Calculated properties

Formula	System	Method	Remark	(1+/0) donor level above the valence band [eV]	(1+/0) donor level below the conduction band [eV]
Si₃₆.₃₆N₁₈.₁₈O₄₅.₄₅ glass (at.%)	Hf_Si defect, mean over sites	HSE06	this method failed its lab check in oxides; a learned potential made the glass; HSE06 spreads holes too much in silica; the carrier often lies away from the defect	0.19	5.26